MACE-MPA-0 (machine-learned potential) predicts that CuAu-I-type MnPd (remark: not the ground state; doubtful: it relaxed to a cell whose proportions differ from the given one's by over 8%) has a volume of the unit cell of 30.39 Å³, a number of formula units Z of 1 and a volume per atom of 15.20 Å³.
PET-MAD-S 1.6 (machine-learned potential) gives rhombohedral In2B3P4As (R3m) a unit-cell volume (hexagonal axes) of 510.2 Å³ and a number of formula units Z of 3.
r2SCAN predicts that tetragonal Mg3Pd2Au2 (I4/mmm) has a unit-cell volume of 230.6 Å³ and a number of formula units Z of 2.
r2SCAN predicts that chromium aluminum carbide MAX phase has a conventional cell volume (8 atoms) of 90.16 Å³.
r2SCAN gives orthorhombic MgZr2In (Cmmm) a cell volume V (Z = 2) of 174.6 Å³.
PET-OMAD-S (machine-learned potential) gives tetragonal MgTaPd6 (P4/mmm) a unit cell volume of 119.3 Å³ and a number of atoms in the cell of 8.
PBEsol predicts that tetragonal Nb2Ge (P4/nmm) has a unit cell volume (Z = 2) of 100.9 Å³.
PBEsol gives monoclinic MoZn (P21/m) a volume of the unit cell (Z = 2) of 57.79 Å³.